Simulation summary

r²SCAN+U gives ordered Sr0.5Ca1.5MnO4 (P4mm, no. 99) a magnetic moment of 0.00 μ_B/atom.
r²SCAN predicts that LaYInGa (F-43m, no. 216) has a calculated VBM–CBM gap of 0.00 eV.
PBEsol gives TaWRu4Pt2 (C2/m, no. 12) a θD from elastic constants of 451.6 K.
r²SCAN predicts that Bi5Nb2O12 (C2/m, no. 12) has a 6s-projected electron count per Bi site in the occupied bands of 1.8, an occupied Bi 6s band centre relative to the VBM of -9.78 eV, a 6p-projected electron count per Bi site in the occupied bands of 1.3, an occupied Bi 6p band centre relative to the VBM of -5.42 eV, a 4d-projected electron count per Nb site in the occupied bands of 2.7 and an occupied Nb 4d band centre relative to the VBM of -5.19 eV.
r²SCAN predicts that W68Co12Zr8Si12 metallic glass (remark: a learned potential made the glass) has a phonon heat capacity Cv(500 K) in the harmonic approximation of 0.171 kJ/(kg K) and a phonon heat capacity Cv(600 K) in the harmonic approximation of 0.172 kJ/(kg K).
r²SCAN gives Y4AsP2Se (P2/m) a D(E) averaged from about 0.2 eV below to about 0.2 eV above EF of 0.208 states/eV per atom.
r²SCAN+U+rVV10 shifted to the HSE06 gap gives Cs3VBr6 (R-3c, no. 167) a n∞ of 1.72, an ε∞ of 2.97, an optical constant n at 589 nm of 1.77, a Δn(λ → ∞) of 0.010, an optical birefringence at 589 nm of 0.011 and an Abbe no. of 21.
r²SCAN gives LuCu2O4 (I4_1/a, no. 88) a cell volume per atom of 10.5 Å³/atom.
r²SCAN predicts that Y9Sb7O24 (R3m) has a B0 of 87 GPa.
r²SCAN+rVV10 gives F-43m CdS(110) on Pnma GdScO3(001) a work per unit area to separate the interface into two free surfaces of 1.33 J/m^2 and a shortest interfacial contact distance of 2.26 Å.
r²SCAN predicts that WMnFe4 (F-43m, no. 216) has a Re εr at 633 nm wavelength of 2.9 and an optical dielectric constant (imaginary part, 633 nm) of 35.
r²SCAN predicts that CuNbF6 (Fm-3m, no. 225) has a hull distance of 46 meV per atom, a cohesive energy of 4.75 eV atom⁻¹ and a ρ_calc of 3.34 g/cm³.